Simulation summary

Within rVV10, 1T-Te₂Ti is found to have a volume of the unit cell (3 atoms) of 83.84 Å³.
Within rev-vdW-DF2, CaCu₃O₆Sn₂ (P4mm) is found to have a unit cell volume (12 atoms) of 181.5 Å³ and a volume per atom of 15.13 Å³.
Bi₂FeGaO₆ (P1) was studied in r2SCAN+U, where its cell volume equals 133.6 Å³ and its number of atoms in the cell equals 10.
Within r²SCAN, CaGeHNi (P4/nmm) is found to have a unit-cell volume of 122.5 Å³, a number of formula units Z of 2 and a volume per atom of 15.31 Å³.
monoclinic Ga₂O₃ was studied in SevenNet-l3i5 (machine-learned potential), where its cell volume V equals 219.2 Å³ and its number of atoms in the cell equals 20.
Within PET-OMAD-S (machine-learned potential), C54-Si₂Ti is found to have a cell volume V of 331.0 Å³ and a number of atoms in the cell of 24.
InO₂Se₂V (P-6m2) was studied in PBE+D3(BJ), where its unit cell volume (Z = 1) equals 95.52 Å³ and its volume per atom equals 15.92 Å³.
MoS₄Zr (Cmmm) was studied in PET-OMAD-S (machine-learned potential), where its volume of the unit cell (12 atoms) equals 242.2 Å³.
Co₂Li₃O₁₁P₃ (P1) was studied in r2SCAN+U, where its unit cell volume (Z = 1) equals 211.8 Å³.
Fe₅Ga₃O₁₂ (Cm) was studied in r2SCAN+U, where its unit-cell volume (Z = 2) equals 436.4 Å³.
Within r²SCAN, RbK2Mg2F7 (I4/mmm) is found to have a unit-cell volume of 341.0 Å³ and a number of formula units Z of 2.
Within GGA-PBE, Sc6NiSnTe (P-6) is found to have a volume of the conventional unit cell of 197.8 Å³ and a number of atoms in the cell of 9.
Within MACE-MPA-0 (machine-learned potential), HfMoN₂ (P-6m2) (remark: doubtful: it relaxed to a cell whose proportions differ from the given one's by over 8%) is found to have a volume of the unit cell of 43.50 Å³ and a number of atoms in the cell of 4.
Within HSE, Ag₄SbSn (P4mm) is found to have a unit cell volume of 125.5 Å³, a number of atoms in the cell of 6 and a volume per atom of 20.91 Å³.
Ga3AlSbAs3 (Pm) was studied in r²SCAN, where its unit cell volume equals 193.9 Å³, its number of formula units Z equals 1 and its volume per atom equals 24.23 Å³.
Within r²SCAN, AuBaSb (P6₃/mmc) is found to have a volume of the unit cell (6 atoms) of 188.0 Å³.
S₁₂Sn₅Zr (P2/m) was studied in HSE06+D3, where its unit cell volume equals 391.7 Å³ and its number of atoms in the cell equals 18.
B₃ClO₄ (Cmc2₁) was studied in r²SCAN, where its unit cell volume equals 489.3 Å³ and its number of atoms in the cell equals 32.
Within HSE06+D3(BJ), O₂SSeTe₂ (Pm) is found to have a volume of the unit cell of 109.9 Å³ and a number of atoms in the cell of 6.
Within r2SCAN+rVV10, Ca₃GaO (Pm-3m) is found to have a volume of the unit cell (Z = 1) of 108.3 Å³ and a volume per atom of 21.65 Å³.
Within GGA-PBEsol, CoMn₅Si₆ (Immm) (remark: not the ground state) is found to have a unit cell volume (Z = 2) of 314.5 Å³.
Within MACE-MPA-0 (machine-learned potential), CrNi₉W₂ (P-3m1) is found to have a volume of the conventional unit cell (12 atoms) of 142.0 Å³.
Al₂CoFeIr₂Mn₂ (P-4m2) was studied in HISS, where its volume of the conventional unit cell (Z = 1) equals 110.2 Å³.
Hf2TiN2 (R-3m) was studied in r²SCAN, where its unit cell volume (hexagonal axes, 15 atoms) equals 194.6 Å³ and its volume per atom equals 12.98 Å³.